Calculated properties

When infinite-layer CuCaO2 (at 20 gigapascals) is calculated with DFT-PBE, the density of states within about 0.2 eV of the Fermi level is 0.167 states/eV per atom, the mean Fermi velocity is 6.822 10⁵ m/s, the Drude plasma energy (mean over directions) is 4.508 eV, the Drude plasma energy (in the basal plane) is 5.489 eV, the Drude plasma energy (along c) is 0.830 eV and the resistivity times mean free path, ρλ (mean over directions) is 17.01 10⁻¹⁶ Ω m².